Calculated properties

| Formula | Space group | Functional | Remark | Result |
|---|---|---|---|---|
| Mg3Rh2Pd | P4/mmm | r²SCAN | - | reflectivity for light of wavelength 450 nm 53 %; reflectivity for light of wavelength 550 nm 62 %; reflectivity for light of wavelength 633 nm 63 %; reflectivity for light of wavelength 650 nm 62 % |
| AlGeTe3 | P-31m | HSE06+SOC | - | S_undoped(900 K) with DOS scattering 125 μV K⁻¹ |
| rhombohedral gallium oxide (0001) on cubic indium phosphide (111)B | - | r2SCAN+rVV10 | - | work of separation (WoS) 1.48 J/m²; d_min (film–substrate) 2.07 Å; interface dipole potential 0.780 eV |
| palladium(001)–nickel monosilicide (210) interface | - | r2SCAN+rVV10 | this method failed its lab check | interfacial cleavage energy 3.96 J/m²; interfacial work of adhesion (bounded above by 2γ of the metal) 3.96 J/m²; Young's contact angle 27 degrees |